Formula & Symmetry & Method & Result \\
\hline
In$_{2}$HfO$_{5}$ & Cmcm & r2SCAN & unit cell volume 457.0 Å³; number of atoms in the cell 32; volume per atom 14.28 Å³ \\
NaLaZn4P4 & P2/m & PBEsol & unit cell volume (10 atoms) 190.6 Å³; volume per atom 19.06 Å³ \\
CSi7 & P-4m2 & LAK & unit cell volume (8 atoms) 141.1 Å³ \\
oldhamite (CaS) & - & PBE+D3 & unit cell volume 181.9 Å³; number of formula units Z 4 \\